DFT results

Compound & System & Method & Calculated bandgap [eV] & measured \\
\hline
C15 HfZn$_2$ & +1.6% biaxial strain in the (001) plane, other dimensions held & PBE & 0.00 & unstrained HfZn2 (cubic Laves, MgCu2 type, Fd-3m): band gap 0 eV (a metal, no gap) \\